DFT results

| Compound | Symmetry | Method | Shear modulus of elasticity [GPa] | Young's modulus E [GPa] | Lateral contraction ratio ν | Crystallographic density Dx [g/cm³] | B [GPa] | Universal anisotropy factor AU |
|---|---|---|---|---|---|---|---|---|
| MgPd2Au | P4/mmm | r²SCAN | 45.1 | 122 | 0.35 | 11.4 | 139 | 2.5 |